* Ti2Mo3Si4 (space group Pnma): r2SCAN meta-GGA volume of the unit cell 526.0 Å³, number of formula units Z 4
* ErFe2Al (space group Pmma, No. 51): r2SCAN meta-GGA volume of the unit cell (Z = 2) 135.0 Å³
* Zn2SiS4 (space group I-42m, No. 121): r2SCAN meta-GGA volume of the unit cell 289.7 Å³, number of atoms in the cell 14
* NaScAs2O7 (space group C2, No. 5): BLYP volume of the unit cell (22 atoms) 310.1 Å³
* Sc6Ru5In (space group Immm, No. 71): r2SCAN meta-GGA volume of the unit cell (24 atoms) 410.6 Å³
* Rb5O (space group P4/mbm, No. 127): optB86b-vdW volume of the unit cell (Z = 2) 672.8 Å³
* MnFe2IrO8 (space group C2/m, No. 12): r2SCAN meta-GGA volume of the unit cell (Z = 2) 240.0 Å³, volume per atom 10.00 Å³
* Cs3RbAuI2Cl (space group Pm, No. 6): PET-OMat-S (machine-learned potential) volume of the unit cell 417.2 Å³, number of atoms in the cell 8
* full-Heusler Co2MnGe: r2SCAN meta-GGA volume of the unit cell (Z = 4) 183.8 Å³
* MoWB (space group Cmcm, No. 63): HSE06 hybrid DFT volume of the unit cell (Z = 4) 144.9 Å³, volume per atom 12.08 Å³
* Li2PbAl (space group P4/mmm, No. 123): SCAN volume of the unit cell (Z = 1) 74.25 Å³, volume per atom 18.56 Å³
* Pr2Co7B3 (space group P6/mmm, No. 191): r2SCAN meta-GGA volume of the unit cell (Z = 2) 289.9 Å³, volume per atom 12.08 Å³
* Mg4Pd6BiSb (space group C2/m): GAM volume of the unit cell 429.2 Å³, number of atoms in the cell 24
* Zr3V3C (space group Fd-3m, No. 227): r2SCAN meta-GGA volume of the unit cell 1860 Å³, number of atoms in the cell 112
* ordered Mg0.5Cd0.5S0.5Se0.5 (space group P3m1, No. 156): GGA-PBEsol volume of the unit cell (4 atoms) 101.3 Å³
* CaHfPb2O6 (space group F-43m, No. 216): HSE06 hybrid DFT volume of the unit cell (40 atoms) 567.9 Å³, volume per atom 14.20 Å³